First-principles data

rhombohedral Co2IrAl4 [R-3m]
functional: r²SCAN
permittivity at 633 nm (ε1): -1.9
permittivity at 633 nm (ε2): 12

tetragonal RuPd3Al4 [P4/mmm]
functional: r²SCAN
field gradient Vzz (Ru): 5.23 ×10²¹ V/m²
field gradient's asymmetry (Ru): 0.00
quadrupole coupling size (Ru): 58.2 MHz
highest NQR line (Ru): 17.5 MHz